First-principles data

## Gd3YCu2O8 (space group Amm2)
PBEsol results
remark: another spin order may be lower
total spin moment: 20.99 μB per formula unit

## Zn3BeSe4 (space group P-43m)
r²SCAN results
total spin moment: 0.00 μB per formula unit

## Y2MgCo2 (space group Immm)
r²SCAN results
total spin moment: 0.00 μB per formula unit

## Sc3TiN4 (space group Cmmm)
r²SCAN results
total spin moment: 0.00 μB per formula unit

## MnFe3PtCo (space group Pmm2)
HSE06 results
remark: another spin order may be lower
total spin moment: 14.99 μB per formula unit

## PbGd2NiO5 (space group Immm)
BEEF-vdW results
remark: another spin order may be lower
total spin moment: 15.96 μB per formula unit

## Co3MnS4 (space group Pm)
r²SCAN results
total spin moment: 2.0 μB per formula unit

## Zr2Mn5B4 (space group Fmmm)
r²SCAN results
total spin moment: 0.00 μB per formula unit

## NaBeNbO4 (space group I-4)
HSE06 results
total spin moment: 0.00 μB per formula unit

## Tl2WOF5 (space group I4mm)
r2SCAN+U+rVV10 results
total spin moment: 1.00 μB per formula unit

## ZnBeGe2N4 (space group Pc)
r2SCAN+rVV10 results
total spin moment: 0.00 μB per formula unit

## GdPt2Si2 (space group P4/nmm)
HSE06 results
remark: other calculations of this phase find no net moment
total spin moment: 7.21 μB per formula unit